First-principles data

Q: What does GGA-PBEsol give for O substituting for F in RbScHgF6 (P312) (2.78% O) (remark: doubtful)?
A: The computed largest gap near E_F is 2.568 eV.

Q: What does r²SCAN give for SrMnCuGe2 (I-4m2)?
A: The d ln M/d ln V is 0.42 and the modulus of hydrostatic compression is 72.1 GPa.

Task: estimate the r²SCAN+rVV10 result for Ga on the B site in h-BN (3.12% Ga).
Answer: lattice parameter along the a axis 2.513 Å, c lattice constant 6.634 Å, mean dopant-site bond length (CN = 3) 1.784 Å and ΔV_atom/V_atom 2.678 %

Task: estimate the r²SCAN result for the (110) surface plane of bialkali antimonide CsK2Sb (12.1 Å film).
Answer: surface electron affinity χ 1.8 eV
Measurements on CsK2Sb (Fm-3m) find a surface electron affinity of 1.1 eV.

Task: estimate the r²SCAN+U result for Sr2NiRuO6 (I4/m).
Answer: net magnetic moment μ 0.4 μB/atom

Q: What does r²SCAN+rVV10 give for RaGdCuSe3 (Cmcm)?
A: The effective hole mass parallel to a is 0.44 m_0, the m_h* (∥ c) is 1.3 m_0 and the b-axis hole mass m_h,b is 1.8 m_0.

Q: What does r²SCAN give for the (11-1) surface plane of Cs4Hg3ZnGa4Te12 (C2/c) (remark: may be polar)?
A: The surface energy γ is 0.2 J/m2.

Task: estimate the r²SCAN+rVV10 with HSE06 band edges result for cubic ZnGa2O4(110) on top of perovskite GdScO3(001) (remark: 4f levels left out).
Answer: E_v(film) - E_v(substrate) -0.72 eV and E_c(film) - E_c(substrate) -2.59 eV

Task: estimate the PBEsol with Hubbard-I f levels result for Dy5BS4 (I4/m).
Answer: computed E_g in the Hubbard-I limit (zero or 4f-level-limited) 0.00 eV

Task: estimate the r²SCAN+rVV10 result for non-crystalline Si3N2 (2.742 g/cm3) (remark: a learned potential made the glass).
Answer: harmonic c_V at 500 K 0.914 J/g·K and harmonic c_V at 600 K 0.965 J/g·K

Q: What does HSE06 + spin-orbit coupling give for electrons in wurtzite CuH?
A: The thermoelectric power at 300 K and a carrier density of 1e+18 cm⁻³ is -479 μV/K, the thermoelectric power at 300 K and a carrier density of 1e+19 cm⁻³ is -283 μV/K, the thermoelectric power at 300 K and a carrier density of 1e+20 cm⁻³ is -110 μV/K and the thermoelectric power at 300 K and a carrier density of 1e+21 cm⁻³ is -28 μV/K.

Task: estimate the r²SCAN + spin-orbit coupling result for electrons in Lu2WO6 (P2/c) (remark: The electrons are so heavy that they may hop rather than move in bands, which the calculation assumes).
Answer: highest power factor normalised by the relaxation time at 300 K 6.9 ×10¹⁰ W/(m K² s) and highest power factor normalised by the relaxation time at 600 K 9.3 ×10¹⁰ W/(m K² s)

Q: What does r²SCAN give for Sc5SnSi2 (I4/mcm)?
A: The net magnetic moment μ is 0.1 μB/atom.

Q: What does HSEsol give for RhAs3 (Im-3)?
A: The isotropic modulus of rigidity is 92.1 GPa, the isotropic Young's modulus is 228 GPa, the Poisson's ratio of a randomly oriented polycrystal is 0.239, the C11 is 278 GPa, the C12 is 79.0 GPa and the C13 is 79.0 GPa.

Q: What does r²SCAN+rVV10 give for Na3Mn4Te6 (C2/m)?
A: The Mn–Te nearest-neighbor distance is 2.65 Å and the Na–Te nearest-neighbor distance is 3.13 Å.

Q: What does M06-HF give for InGa2Al2P5 (Imm2)?
A: The computed E_gap is 5.9 eV.